Simulation summary

compound & symmetry & method & ΔE_hull [meV/atom] & energy of cohesion [eV per atom] & Fermi-level density of states [per eV per atom] & bare electronic specific heat coefficient γ [mJ/(mol K²)] & density ρ [g cm⁻³] & formation energy with SOC [eV per atom] \\
\hline
Hf2RhAu6 & #12 & r2SCAN meta-GGA & 48 & 4.77 & 0.35 & 7.47 & 17.23 & -0.497 \\